Computed values

- IrSF (space group P3m1): r2SCAN+rVV10 E_coh (SOC) 4.57 eV per atom
- MgTiIrAl (space group F-43m): r²SCAN E_coh (SOC) 4.81 eV per atom